Compound; Space group; Case; Theory; Remark; Result; measured
CdRbClBr2; P2_1/m; +1.5% biaxial strain in the (001) plane, other dimensions held; DFT-r2SCAN; -; "wavenumber of the lowest-lying optical phonon at the Brillouin zone centre (negative if imaginary) 36.88 cm^-1; direction-averaged optical dielectric constant 2.982; directionally averaged long-wavelength refractive index 1.727"; -
Ba2ZnHfS5; Cmc21; holes; r2SCAN with spin–orbit coupling; The undoped crystal's own electrons and holes change the coefficient by 10 μV/K or more up to 10¹⁸ per cm³ at 900 K, and the second set's often at heavier doping and lower temperature too. Those values hang on the gap, and on giving electrons and holes the same relaxation time. r2SCAN usually makes a gap too narrow. HSE06 gives these bands a gap of 1.90 eV; "thermopower at 600 K for a doping level of 1e+18 cm⁻³ 659 μV/K; thermopower at 600 K for a doping level of 1e+19 cm⁻³ 462 μV/K; thermopower at 600 K for a doping level of 1e+20 cm⁻³ 272 μV/K; thermopower at 600 K for a doping level of 1e+21 cm⁻³ 119 μV/K"; -
BiSr3O6; R-3; -; DFT-r2SCAN; -; "Sr root mean square displacement (1D RMSD) at 0 K 0.041 angstrom; Bi root mean square displacement (1D RMSD) at 0 K 0.031 angstrom; O root mean square displacement (1D RMSD) at 0 K 0.063 angstrom"; -
HfTeH2; R3m; neutral hydrogen vacancy (site 2 of 2), 64-atom cell, from the pure elements; DFT-PBEsol; -; ΔE_f 0.30 eV; -
LaTl3Br6; P2_1/c; -; r2SCAN+rVV10; -; "occupation n_6s per Tl atom 2.0; VBM-referenced center of mass of the occupied Tl 6s partial DOS -3.27 eV; occupation n_6p per Tl atom 0.8; occupation n_5d per La atom 1.6; occupation n_4f per La atom 0.2; VBM-referenced center of mass of the occupied La 4f partial DOS -1.08 eV"; -
PuGdCl6; C2; -; r2SCAN+rVV10; -; "hull distance 84 meV atom⁻¹; cohesive energy (E_coh) 4.50 eV per atom; calculated density 4.08 g cm⁻³; formation energy with SOC -2.505 eV per atom"; -
Ag2Au3; C2/m; at 4 GPa; r2SCAN-L; -; density of states N(E) averaged over approximately E_F ± 0.2 eV 0.254 states/eV per atom; -
Ag2HfF6; P-62m; -; DFT-r2SCAN; -; "maximum thickness-shear electromechanical coupling coefficient k² 8.3 %; largest thin-film piezoelectric coefficient e_31,f 0.53 C/m²; maximum piezoelectric energy-harvesting figure of merit (FOM) 4.3 GPa"; -
RbKFe2Se4; C2; -; r2SCAN+rVV10; -; "mean Bader charge on rubidium atoms 0.81 e; mean Bader charge on potassium atoms 0.84 e; mean Bader charge on iron atoms 0.95 e; mean Bader charge on selenium atoms -0.89 e"; -
wurtzite-kesterite ZnAg2SiS4; -; -; DFT-r2SCAN; -; "occupation n_4d per Ag atom 9.9; VBM-referenced center of mass of the occupied Ag 4d partial DOS -2.78 eV; occupation n_3d per Zn atom 10; VBM-referenced center of mass of the occupied Zn 3d partial DOS -6.59 eV; occupation n_3p per Si atom 2.2; occupation n_3p per S atom 4.9"; -
TaTlF6; R-3; -; DFT-r2SCAN; doubtful; direction-averaged hole mass m_h (harmonic mean) 1.020 m₀; -
NbHfInO6; P-31c; -; r2SCAN shifted to the HSE06 gap; -; "refractive index extrapolated to infinite wavelength 2.13; high-frequency dielectric constant 4.53; 589 nm refractive index 2.18; optical birefringence (λ → ∞) 0.143; optical birefringence at 589 nm 0.151; Abbe no. 28"; -
PtTe5; Cmmm; at 4.5 GPa; optB88-vdW; -; density of states N(E) averaged over approximately E_F ± 0.2 eV 0.376 states/eV per atom; -
ordered GaTe0.25S0.75; Pm; -; SevenNet-0+D3(BJ) (machine-learned potential); -; V/N 23.6 Å3/atom; -
Ca5SrO6; C2/m; holmium substituting for calcium, site 2d at 0 0.5 0.5; r2SCAN with HSE06 band edges; 4f levels left out; "(+1/0) thermodynamic transition level above the valence band edge 5.16 eV; donor ionization energy (+1/0) 0.03 eV"; -
PdMnZr4; P4/mcc; -; DFT-r2SCAN; -; "occupation n_4d per Zr atom 3.1; occupied Zr 4d band centre relative to E_F -1.38 eV; occupation n_3d per Mn atom 5.7; occupied Mn 3d band centre relative to E_F -2.57 eV; occupation n_4d per Pd atom 9.2; occupied Pd 4d band centre relative to E_F -3.96 eV"; -
Ga2CaTe4; Cccm; -; r2SCAN+rVV10; -; "mean vibrational wavenumber of the Ca sublattice 117 cm^-1; mean vibrational wavenumber of the Ga sublattice 162 cm^-1; mean vibrational wavenumber of the Te sublattice 101 cm^-1"; -
PdLiK2F6; I4/mmm; -; DFT-r2SCAN; -; "hull distance 4 meV atom⁻¹; cohesive energy (E_coh) 3.78 eV per atom; calculated density 3.82 g cm⁻³"; PdLiK2F6 (cubic, Fm-3m): density 3.745 g/cm³ (calculated from X-ray cell)
IrSbAs; P2_1/c; silicon substituting for arsenic, in the growth that favours it most; r2SCAN with HSE06 band edges; -; E_form (E_F at midgap) 0.30 eV; -
Hf2La2O5S2; I4/mmm; -; DFT-r2SCAN; -; specific isochoric heat capacity c_v at T = 298 K 0.295 J/g·K; -
AuSrP (100); I4_1md; 8.5 Å film; MACE-MPA-0 (machine-learned potential); -; surface energy 0.82 J/m2; -
CuAg2 (100); P4/nmm; 9.9 Å film; DFT-r2SCAN; -; workfunction 4.11 eV; -
VTi2B6; P6/mmm; -; DFT-r2SCAN; -; "electric field gradient V_zz at Ti 1.40 ×10²¹ V/m²; quadrupole asymmetry parameter for titanium 0.00; magnitude of C_Q(Ti) 8.35 MHz; highest pure quadrupole resonance frequency of titanium 1.79 MHz; electric field gradient V_zz at V 2.75 ×10²¹ V/m²; quadrupole asymmetry parameter for vanadium 0.00"; -
PtLa2Ge; Amm2; -; DFT-r2SCAN; -; bulk modulus K 74 GPa; -